Formula & Space group & Functional & Result \\
\hline
NiIrGa & C2/m, #12 & r2SCAN & average partial charge on nickel by Bader partitioning 0.13 e; average partial charge on iridium by Bader partitioning -0.84 e; average partial charge on gallium by Bader partitioning 0.71 e \\
NiPd₂Sn₄ & C2/m, #12 & r2SCAN & average partial charge on nickel by Bader partitioning -0.40 e; average partial charge on palladium by Bader partitioning -0.69 e; average partial charge on tin by Bader partitioning 0.45 e \\
C₁₈H₁₂Cl₂MnN₆ & P1̄, #2 & r2SCAN+rVV10 & average partial charge on manganese by Bader partitioning 1.43 e; average partial charge on carbon by Bader partitioning 0.37 e; average partial charge on nitrogen by Bader partitioning -1.31 e; average partial charge on hydrogen by Bader partitioning 0.10 e; average partial charge on chlorine by Bader partitioning -0.75 e \\
SrLaPd₁₀ & Pmmm, #47 & r2SCAN & average partial charge on strontium by Bader partitioning 1.44 e; average partial charge on lanthanum by Bader partitioning 1.71 e; average partial charge on palladium by Bader partitioning -0.32 e \\
Mn₄FeC₂ & C2, #5 & r2SCAN & average partial charge on manganese by Bader partitioning 0.66 e; average partial charge on iron by Bader partitioning 0.40 e; average partial charge on carbon by Bader partitioning -1.52 e \\
MgHfIrZn & F-43m & r2SCAN & average partial charge on magnesium by Bader partitioning 1.60 e; average partial charge on hafnium by Bader partitioning 1.58 e; average partial charge on iridium by Bader partitioning -2.57 e; average partial charge on zinc by Bader partitioning -0.61 e \\
Pd5AgAs & P4/mmm & r2SCAN & average partial charge on palladium by Bader partitioning -0.08 e; average partial charge on silver by Bader partitioning 0.15 e; average partial charge on arsenic by Bader partitioning 0.27 e \\
Rb₄Y₃ScTe₈ & R3̄m, #166 & r2SCAN+rVV10 & average partial charge on rubidium by Bader partitioning 0.77 e; average partial charge on yttrium by Bader partitioning 1.88 e; average partial charge on scandium by Bader partitioning 1.74 e; average partial charge on tellurium by Bader partitioning -1.31 e \\
YPtCuAl₂ & I4mm, #107 & r2SCAN & average partial charge on yttrium by Bader partitioning 1.80 e; average partial charge on platinum by Bader partitioning -3.02 e; average partial charge on copper by Bader partitioning -1.95 e; average partial charge on aluminum by Bader partitioning 1.59 e \\
L21 DyAu₂In & - & r2SCAN & average partial charge on dysprosium by Bader partitioning 1.69 e; average partial charge on gold by Bader partitioning -1.06 e; average partial charge on indium by Bader partitioning 0.43 e \\
Y3AgIn3 & C2/m & r2SCAN & average partial charge on yttrium by Bader partitioning 1.60 e; average partial charge on silver by Bader partitioning -1.06 e; average partial charge on indium by Bader partitioning -1.25 e \\
Cr₃Pd₁₂Al & P4/mmm, #123 & r2SCAN & average partial charge on chromium by Bader partitioning 1.02 e; average partial charge on palladium by Bader partitioning -0.40 e; average partial charge on aluminum by Bader partitioning 1.76 e \\
YPd₈P₂ & C2/m, #12 & r2SCAN & average partial charge on yttrium by Bader partitioning 1.89 e; average partial charge on palladium by Bader partitioning -0.23 e; average partial charge on phosphorus by Bader partitioning -0.01 e \\
NaSn₂MoF₈ & P1̄, #2 & r2SCAN+U & average partial charge on sodium by Bader partitioning 0.90 e; average partial charge on tin by Bader partitioning 1.61 e; average partial charge on molybdenum by Bader partitioning 2.20 e; average partial charge on fluorine by Bader partitioning -0.79 e \\
ThTiSi₃ & P6₃/mmc, #194 & r2SCAN & average partial charge on thorium by Bader partitioning 1.78 e; average partial charge on titanium by Bader partitioning 1.18 e; average partial charge on silicon by Bader partitioning -0.99 e \\
C₂₀H₁₃N₃OS & P1̄, #2 & r2SCAN+rVV10 & average partial charge on carbon by Bader partitioning 0.14 e; average partial charge on oxygen by Bader partitioning -1.16 e; average partial charge on nitrogen by Bader partitioning -1.32 e; average partial charge on sulfur by Bader partitioning 1.49 e \\